{"formula": "amorphous silicon boron oxynitride (Si₀.₇₉B₀.₂₁O₁.₂₈₆N₀.₄₀₆)", "xc": "DFT-r2SCAN", "remark": "a learned potential made the glass", "dielectric constant κ (static)": 4.368}
{"formula": "Sr₂CuGe₂", "sg": "C2/m", "xc": "DFT-r2SCAN", "elastic stiffness C11 [GPa]": 79.2, "elastic stiffness C12 [GPa]": 31.6, "elastic stiffness C13 [GPa]": 24.7, "elastic stiffness C22 [GPa]": 85.8, "elastic stiffness C23 [GPa]": 36.2, "elastic stiffness C33 [GPa]": 90.1}